At the DFT (r2SCAN) level, V5RuSi2 (P-4m2) shows a SC gap of 0.12 meV, a London penetration length of 78 nm, a ξ of 390 nm, a phonon-enhanced Sommerfeld coefficient of 13 mJ/(K² mol of formula units), a N_↑(EF) + N_↓(EF) of 0.48 per eV per atom and a plasma energy ħω_p of 3.0 eV. According to DFT (r2SCAN), Mg4RuIrGe2 (P-6m2) has a SC gap of 0.28 meV, a relative spread of the superconducting gap of 140 %, a London penetration length of 49 nm, a ξ of 260 nm, a phonon-enhanced Sommerfeld coefficient of 16 mJ/(K² mol of formula units) and a N_↑(EF) + N_↓(EF) of 0.55 per eV per atom.